Computed values

formula & space group & case & method & remark & result \\
\hline
GaSO4F & C2/c, no. 15 & (10-1) face, top layer O, then GaSO2F & r2SCAN & - & vertical relaxation of surface oxygen (negative towards the centre of the slab) 0.12 Å \\
In$_{6}$ZrHf$_{5}$ & Immm & - & r2SCAN & - & optical dielectric constant (real part, 633 nm) 4.0; absorptive part ε$_{2}$ of the complex permittivity for 633 nm light 18 \\
Ga$_{4}$Nb$_{2}$Zr & I4/mmm & - & r2SCAN & - & CIELAB lightness L* 74; color coordinate a* 4; color parameter b* -4; C* 6 \\
C10H5FO3 & P-1 & - & r²SCAN+rVV10 & - & bulk elastic modulus 16 GPa \\
Pt$_{3}$Pd$_{2}$Ni$_{3}$ & C2/m & - & r2SCAN & - & Ni spin moment magnitude (with SOC) 1.04 μB; Pd spin moment magnitude (with SOC) 0.24 μB; Pt spin moment magnitude (with SOC) 0.30 μB; total spin moment (SOC included) 4.21 μB per formula unit \\
Ti$_{2}$HfSe$_{6}$ & P-31m & P-31m order with 33% unlike pairs & r²SCAN+D3(BJ) & - & calculated density 6.019 g/cc; average nearest-neighbor distance ⟨d$_{NN}$⟩ 2.572 Å; lattice constant a 6.262 Å; cell length c 12.16 Å \\
CsCl-type ZnHo & - & - & r2SCAN & - & unscreened free-electron (Drude) plasma energy 4.47 eV; lowest volume plasmon energy E$_{p}$ 13.09 eV; solar absorptance of an opaque sample 47 %; T$_{vis}$ of a 10 nm film 25 %; average imaginary part of the interband relative permittivity (800–2500 nm) 16 \\
Nb$_{3}$TaTi$_{2}$(010) & P-1 & 10.7 Å film & PBEsol & - & average DOS within approximately ±0.2 eV of the Fermi level 1.457 states/eV per atom \\
Bi$_{2}$CeLi$_{3}$ & P-3m1 & - & TASK & - & largest on-site spin moment 0.950 μB \\
Sn$_{3}$Mg$_{6}$Ba$_{2}$ & P-62m & - & r2SCAN & - & reflectivity (450 nm) 54 %; reflectivity (550 nm) 54 %; reflectivity (633 nm) 50 %; reflectivity (650 nm) 49 % \\
SrMg2Sb2 & P-3m1 & interstitial H, in the growth that favours it most & r²SCAN+rVV10 with HSE06 band edges & - & formation energy (charge +1, Fermi level at VBM) 1.26 eV; formation energy (charge -1, Fermi level at VBM) 2.22 eV \\
TiY$_{2}$Na$_{3}$Te$_{6}$ & C2/m & - & r²SCAN+rVV10 & - & energy offset ΔE to the next same-spin valence band 0.24 eV \\
SiC & P3m1 & -1.5% biaxial strain in the (11-20) plane & PET-OMAD-S (machine-learned potential) & - & wavenumber of the lowest-lying optical phonon at the Brillouin zone centre (negative if imaginary) 159.0 cm⁻¹ \\
Ca$_{2}$SrSb$_{2}$ & P-3m1 & - & r²SCAN+rVV10 & - & r.m.s. amplitude of thermal vibration of Sr along the c-axis at T = 298 K 0.113 Å; rms thermal displacement of Sr atoms normal to the c axis at 298 K 0.121 Å; r.m.s. amplitude of thermal vibration of Ca along the c-axis at T = 298 K 0.126 Å; rms thermal displacement of Ca atoms normal to the c axis at 298 K 0.112 Å; r.m.s. amplitude of thermal vibration of Sb along the c-axis at T = 298 K 0.117 Å; rms thermal displacement of Sb atoms normal to the c axis at 298 K 0.105 Å \\
Mn$_{16}$SiC$_{4}$ & C2/m & - & r2SCAN & - & net magnetization 0.0 μ_B/atom \\
SrNdCuSe3 & Cmcm & - & r²SCAN+rVV10 & 4f levels left out & energy above hull (E$_{hull}$) 0.0 meV atom⁻¹; calculated density 5.83 g/cc \\